Calculated properties

With hybrid DFT (HSE06), we obtain for Ca2LaMoO6 [P-1, triclinic] a maximum absolute local magnetic moment on Mo (atomic-sphere integration) of 0.52 Bohr magnetons.